Calculated properties

Crystal	Space group	System	Theory	Mean lattice thermal conductivity at 300 K [W/(m K)]	Lattice thermal conductivity across the c axis at 300 K [W/(m K)]	Lattice thermal conductivity along the c axis at 300 K [W/(m K)]	Mean lattice thermal conductivity at 300 K with a single isotope of each element [W/(m K)]
ordered Mg0.5Zn0.5O	P-3m1	+0.5% uniaxial strain along [0001]	r²SCAN	7.035	8.427	4.251	7.194